First-principles data

[MACE-MPA-0 (machine-learned potential)] Sc2PdAu (P4/mmm): cell volume V = 75.91 Å³, number of formula units Z = 1
[r2SCAN+U] AgCuF4 (C2/c, No. 15): cell volume V (24 atoms) = 291.6 Å³
[r2SCAN+rVV10] PrPd7B (P4/nmm, No. 129): cell volume V (18 atoms) = 279.0 Å³, volume per atom = 15.50 Å³
[RPBE] CsRbZn2Br6 (P-6m2, No. 187): cell volume V = 342.8 Å³, number of atoms in the cell = 10
[rVV10] In2ScAl2N5 (R3m): cell volume V (hexagonal axes) = 411.9 Å³, number of formula units Z = 3
[HSE06] Mn2Fe5Al (I4/mmm, No. 139) (remark: doubtful: the cell isn't fully relaxed): cell volume V = 205.2 Å³, number of formula units Z = 2
[r2SCAN] La2ThO4Te (P4/mmm, No. 123): cell volume V (8 atoms) = 154.7 Å³
[r2SCAN] Sc5Sb (Cmmm, No. 65): cell volume V = 282.2 Å³, number of formula units Z = 2
[r2SCAN] CdHgSSe (R3m, No. 160): cell volume V (hexagonal axes) = 658.0 Å³, number of atoms in the cell = 24
[N12] Zr2RuAl3 (R-3m, No. 166): cell volume V (hexagonal axes) = 304.6 Å³, number of atoms in the cell = 18
[LDA] GeBi2Se2Te2 (R-3m, No. 166): cell volume V (hexagonal axes) = 578.6 Å³, number of atoms in the cell = 21
[r2SCAN] KIrO4 (I41/a, No. 88): cell volume V (24 atoms) = 407.5 Å³
[r2SCAN] Ti2AuAl3 (R-3m, No. 166): cell volume V (hexagonal axes, 18 atoms) = 290.0 Å³, volume per atom = 16.11 Å³
[r2SCAN] Mn2Pt3Cu3 (Pmmm, No. 47): cell volume V (8 atoms) = 109.8 Å³, volume per atom = 13.73 Å³
[r2SCAN] YRhGa (Pnma, No. 62): cell volume V = 226.0 Å³, number of formula units Z = 4
[rev-vdW-DF2] LiPtAsS2 (P21, No. 4): cell volume V = 208.0 Å³, number of formula units Z = 2, volume per atom = 20.80 Å³